With r2SCAN+SOC, we obtain for valence-band holes in Hg2BeTe3 (Cmc2_1) (remark: The undoped crystal's own electrons and holes change the coefficient by 10 μV/K or more up to 10¹⁸ per cm³ at 900 K, and the second set's often at heavier doping and lower temperature too. Those values hang on the gap, and on giving electrons and holes the same relaxation time. r2SCAN usually makes a gap too narrow. HSE06 gives these bands a gap of 0.93 eV) a highest power factor over relaxation time (with a coefficient of at least 100 microvolt per K, 300 K) of 3.4 ×10¹⁰ W/(m K² s).